DFT results

With r2SCAN+rVV10, we obtain for amorphous Sn48Zn34W18 oxide (remark: a learned potential made the glass) a vibrational entropy S<sub>vib</sub> at 300 K of 2.54 k_B per atom and a zero-point energy per atom of 67.8 meV/atom. With r2SCAN+U, we obtain for orthorhombic Bi<sub>2</sub>NiSbO<sub>8</sub> (Cmmm, #65) a distance to the convex hull of 74 meV/atom, an electronic density of states at the Fermi level N(E<sub>F</sub>) of 0.13 per eV per atom, a band-structure Sommerfeld coefficient γ<sub>band</sub> of 3.7 mJ/(mol K²), a D<sub>calc</sub> of 7.87 g/cc and a formation energy per atom including spin-orbit coupling of -1.156 eV per atom. Calculations on O3-NaVS<sub>2</sub> with r2SCAN yield a heat capacity at 50 K and constant volume of 16.8 J/(mol K), a heat capacity at 100 K and constant volume of 51.2 J/(mol K), a heat capacity at 200 K and constant volume of 82.0 J/(mol K), a heat capacity at 298 K and constant volume of 91.2 J/(mol K), a heat capacity at 600 K and constant volume of 97.6 J/(mol K) and a heat capacity at 1000 K and constant volume of 98.8 J/(mol K). Calculations on orthorhombic Li<sub>5</sub>CuO<sub>3</sub> (Imm2, #44) with r2SCAN+U, harmonic yield an upper limit over lower limit of the lowest-frequency gap in the r2SCAN+U phonon spectrum (set to 1 without a gap) of 1, a zero-point vibrational energy (ZPVE) calculated with r2SCAN+U of 71.0 meV/atom, a lattice vibrational entropy at 298 K from r²SCAN+U harmonic phonons of 149.4 J/(mol K) and a harmonic volumetric heat capacity at 298 K (r2SCAN+U) of 3.61 MJ/(m³·K). Calculations on monoclinic FeCo<sub>3</sub>B<sub>4</sub> (Pm, #6) with r2SCAN yield a distance to the convex hull of 26 meV/atom, an E<sub>coh</sub> of 5.71 eV per atom, an electronic density of states at the Fermi level N(E<sub>F</sub>) of 0.27 per eV per atom, a band-structure Sommerfeld coefficient γ<sub>band</sub> of 5.20 mJ/(mol K²) and a D<sub>calc</sub> of 7.46 g/cc. Calculations on tetragonal BaSc<sub>2</sub>Sb<sub>2</sub> (I4/mmm, #139) with r2SCAN+rVV10 yield a distance to the convex hull of 67 meV/atom, an E<sub>coh</sub> of 4.30 eV per atom, an electronic density of states at the Fermi level N(E<sub>F</sub>) of 0.53 per eV per atom, a band-structure Sommerfeld coefficient γ<sub>band</sub> of 6.30 mJ/(mol K²), a D<sub>calc</sub> of 5.05 g/cc and a formation energy per atom including spin-orbit coupling of -1.053 eV per atom. Measurements on WSi2 (I4/mmm) find a density of 9.88 g/cm³ (tetragonal MoSi2 type) and a formation enthalpy of -22.2 kcal/mol (298 K). With r2SCAN, we obtain for C11b tungsten silicide (WSi2) a distance to the convex hull of 0.0 meV/atom, an E<sub>coh</sub> of 6.08 eV per atom, an electronic density of states at the Fermi level N(E<sub>F</sub>) of 0.06 per eV per atom, a band-structure Sommerfeld coefficient γ<sub>band</sub> of 0.45 mJ/(mol K²), a D<sub>calc</sub> of 9.90 g/cc and a formation energy per atom including spin-orbit coupling of -0.288 eV per atom. With r2SCAN, we obtain for trigonal ordered Ba<sub>0.5</sub>Sr<sub>0.5</sub>PdP (P-3m1, #164) a distance to the convex hull of 18 meV/atom, an E<sub>coh</sub> of 4.23 eV per atom, an electronic density of states at the Fermi level N(E<sub>F</sub>) of 0.50 per eV per atom, a band-structure Sommerfeld coefficient γ<sub>band</sub> of 3.57 mJ/(mol K²) and a D<sub>calc</sub> of 5.96 g/cc. With r2SCAN, harmonic, at constant volume, we obtain for orthorhombic Y<sub>3</sub>Cu<sub>4</sub>Ge<sub>4</sub> (Immm, #71) (element: Y) a harmonic heat capacity C<sub>V</sub> at 298 K (r2SCAN) of 261 J/(mol K). With r2SCAN, we obtain for tetragonal Tb<sub>2</sub>CdGe<sub>2</sub> (P4/mbm, #127) a distance to the convex hull of 0.0 meV/atom, an electronic density of states at the Fermi level N(E<sub>F</sub>) of 0.29 per eV per atom, a band-structure Sommerfeld coefficient γ<sub>band</sub> of 3.45 mJ/(mol K²) and a D<sub>calc</sub> of 8.53 g/cc. Calculations on tetragonal FeRh<sub>4</sub>ZnGa<sub>2</sub> (P4/mmm, #123) with r2SCAN yield a distance to the convex hull of 0.0 meV/atom, an E<sub>coh</sub> of 4.82 eV per atom, an electronic density of states at the Fermi level N(E<sub>F</sub>) of 0.15 per eV per atom, a band-structure Sommerfeld coefficient γ<sub>band</sub> of 2.88 mJ/(mol K²) and a D<sub>calc</sub> of 10.45 g/cc. Calculations on monoclinic TiPtTe<sub>4</sub> (P2/m, #10) (under 6 GPa) with PBEsol+DMFT yield a Sommerfeld coefficient γ of 9.594 mJ/(mol K²). Calculations on BaCaAu4Sn2 (R-3m) with r2SCAN yield a distance to the convex hull of 110 meV/atom, an E<sub>coh</sub> of 3.62 eV per atom, an electronic density of states at the Fermi level N(E<sub>F</sub>) of 0.43 per eV per atom, a band-structure Sommerfeld coefficient γ<sub>band</sub> of 8.08 mJ/(mol K²), a D<sub>calc</sub> of 10.15 g/cc and a formation energy per atom including spin-orbit coupling of -0.562 eV per atom. With r2SCAN, we obtain for tetragonal CoRuRh<sub>6</sub> (P4/mmm, #123) a distance to the convex hull of 27 meV/atom, an E<sub>coh</sub> of 5.44 eV per atom, an electronic density of states at the Fermi level N(E<sub>F</sub>) of 0.95 per eV per atom, a band-structure Sommerfeld coefficient γ<sub>band</sub> of 18.00 mJ/(mol K²) and a D<sub>calc</sub> of 12.01 g/cc. Calculations on orthorhombic VCrNiPt (Pmmm, #47) with r2SCAN yield a distance to the convex hull of 52 meV/atom, an E<sub>coh</sub> of 4.95 eV per atom, an electronic density of states at the Fermi level N(E<sub>F</sub>) of 0.74 per eV per atom, a band-structure Sommerfeld coefficient γ<sub>band</sub> of 6.96 mJ/(mol K²), a D<sub>calc</sub> of 11.36 g/cc and a formation energy per atom including spin-orbit coupling of -0.328 eV per atom. Calculations on orthorhombic Sc<sub>2</sub>TiRh<sub>3</sub> (Cmmm, #65) with r2SCAN yield a distance to the convex hull of 24 meV/atom, an E<sub>coh</sub> of 5.81 eV per atom, an electronic density of states at the Fermi level N(E<sub>F</sub>) of 0.73 per eV per atom, a band-structure Sommerfeld coefficient γ<sub>band</sub> of 10.38 mJ/(mol K²) and a D<sub>calc</sub> of 7.73 g/cc.